Compound & Symmetry & Method & Phonon-limited resistivity at 300 K along the best direction [μΩ cm] \\
\hline
orthorhombic GaSc$_4$O & Cmcm, No. 63 & DFT (r2SCAN) & 78.21 \\